| Crystal | Space group | Case | Method | Remark | Result |
|---|---|---|---|---|---|
| calcite-type GaBO3 | - | - | r2SCAN | - | median optical transition energy E_med 12.29 eV |
| InNb | P2_1/m | - | r2SCAN | - | imaginary part of the interband dielectric function at 0.5 eV 52; imaginary part of the interband dielectric function at 0.75 eV 40; imaginary part of the interband dielectric function at 1 eV 27; imaginary part of the interband dielectric function at 1.25 eV 29; imaginary part of the interband dielectric function at 1.5 eV 24; imaginary part of the interband dielectric function at 2 eV 24 |
| C12H14N4O6Cd | P-1 | - | evGW0@r2SCAN | - | calculated minimum direct energy gap 5.755 eV |
| La4As2O3S6 | Iba2 | - | r2SCAN | - | Froehlich coupling parameter of the electron polaron 2.09; Eb (electron polaron) 87 meV; polaronic electron mass 1.4 m0; αh 2.73; E_bind of the hole polaron 115 meV; polaron-renormalised hole mass 2.9 m0 |
| RbTlZn2Sb2 | P-3m1 | - | PBEsol | - | atomic volume 30.3 Å^3/atom |
| InZnBa2N | P2_1/m | - | r2SCAN+rVV10 | - | ρλ along the worst axis 93.7 ×10⁻¹⁶ Ω m² |
| Zn0.1875Cd0.8125Se/Cd0.5Mg0.5Se0.625Te0.375 on GaSb(001) | - | - | HSE06 + SOC | - | conduction band lineup (second layer measured from the first layer) 0.640 eV; valence band lineup (first layer measured from the second layer) -0.128 eV; calculated band gap Eg of the first layer 1.44 eV; calculated band gap Eg of the second layer 1.95 eV |
| Nb2HfTe6 | C2/m | - | r2SCAN+rVV10 | - | interlayer binding energy without relaxation of the isolated layer 25.6 meV/Å^2; d_interlayer (bulk) 6.70 Å; nearest atom-pair distance across the interlayer gap 3.66 Å |
| AlPd2Y3 | P4/mmm | (110) surface, 9.8 Å slab | AM05 | - | near-Fermi-level density of states (DOS, window half-width ≈ 0.2 eV) 0.615 states/eV per atom |
| SnCa2SbO6 | P2_1/m | - | HSE06 | - | calculated band gap with SOC 0.00 eV |
| Ga2AgYb | Pnma | - | r2SCAN | - | imaginary part of the interband dielectric function at 3 eV 19; imaginary part of the interband dielectric function at 5 eV 5.3 |
| alpha-nitrogen (N) | - | under an applied pressure of 3 GPa | r2SCAN+D3(BJ) | - | atomic volume 15.4 Å^3/atom |
| BiCaSr2N | P4/mmm | - | HSE06 | - | calculated band-gap energy 0.64 eV |
| CuIn3P2S2 | P-4m2 | - | r2SCAN | - | ΔHf -0.49 eV atom⁻¹ |
| Al2Ni2Sc | P4/nmm | (100) surface, 3.8 Å slab | HSE06 | doubtful | work function 3.96 eV |
| CrB-type NbB | Cmcm | - | r2SCAN | - | min. optical phonon freq. at Γ (imag. as negative) 222.6 cm-1 |
| ZnCd7Te8 | F-43m | native tellurium interstitial, at the allowed chemical potentials that minimize its formation energy | r2SCAN+rVV10 with HSE06 band edges | - | ΔHf (EF = E_VBM + Eg/2) 1.51 eV |
| MgB2C2 | Pnnm | mobile holes (h⁺) | r2SCAN + SOC | - | maximum PF/τ at 300 K with a Seebeck coefficient of at least 100 μV/K in magnitude 4.8 ×10¹⁰ W/(m K² s) |
| Hg2RbF8 | C2/m | - | r2SCAN+rVV10 | - | total magnetic moment per atom 0.09 μ_B/atom |
| CdAg2SiTe4 | I-42m | - | r2SCAN+rVV10 shifted to the HSE06 gap | - | calculated blueshift of the absorption onset from the bandgap 0.07 eV; energy at which direct absorption first reaches 10 per micrometre 2.03 eV; direct-transition absorption coefficient α(589 nm) 14 per μm; maximum theoretical PV efficiency for a 0.5-micrometer-thick absorber (direct absorption only) 30.1 % |
| Sc3Ag4Al4 | Immm | (103) surface | LDA | - | work function 3.62 eV |
| Zr5InS8 | C2/m | - | r2SCAN | - | indium electric field gradient (Vzz) -5.86 ×10²¹ V/m²; ηQ(In) 0.41; abs(CQ) for In 109 MHz; highest zero-field quadrupole resonance frequency of the In nuclei 18.0 MHz |
| Cd4SeS3 | Pmn2_1 | - | r2SCAN + SOC | - | S (undoped, τ ∝ 1/DOS, 900 K) -817 μV K⁻¹ |
| elpasolite LuNaCs2F6 | - | - | r2SCAN shifted to the HSE06 gap | - | energy at which direct absorption first reaches 10 per micrometre 10.52 eV; direct-transition absorption coefficient α(589 nm) 0.00 per μm; maximum theoretical PV efficiency for a 0.5-micrometer-thick absorber (direct absorption only) 0.0 % |
| ZnCu2Gd | P6_3/mmc | - | r2SCAN | - | bulk elastic modulus 84 GPa |
| Fe5V4Ta | P4/mmm | - | r2SCAN | - | ΔHf -0.04 eV atom⁻¹ |
| La2SrTe4 | I-42d | - | r2SCAN+rVV10 and r2SCAN | signs depend on the cell's orientation | e14 component of the piezoelectric stress tensor -0.24 C/m²; e36 component of the piezoelectric stress tensor -0.24 C/m² |
| amorphous SiO2 | - | interstitial Au, mean over sites | HSE06 | this method missed its lab check; a learned potential made the glass; HSE06 spreads holes too much in silica | 0 → -1 charge transition level above the valence band top, atoms fixed in the relaxed structure of charge state 0 6.32 eV; E_CBM − ε_vert(0→-1) 1.17 eV; -1 → 0 charge transition level above the valence band top, atoms fixed in the relaxed structure of charge state -1 3.21 eV; E_CBM − ε_vert(-1→0) 4.29 eV |
| CuTi2O5 | C2/c | - | r2SCAN | - | total magnetic moment per atom 0.00 μ_B/atom |
| AuRh2V2 | P4/mbm | - | r2SCAN | - | density of states at the Fermi energy including spin-orbit interaction 0.79 per eV per atom |
| SiBOxNy glass (Si:B = 81:19, O:N = 94:6) | - | - | r2SCAN+rVV10 | a learned potential made the glass | average Born dynamical charge of boron 2.15 e; average Born dynamical charge of nitrogen -1.82 e; average Born dynamical charge of oxygen -1.60 e; average Born dynamical charge of silicon 3.15 e |
| tetragonal Cr2B | - | substitutional titanium impurity at the chromium site, 1 out of 16 | r2SCAN | - | ΔE_sub -0.31 eV |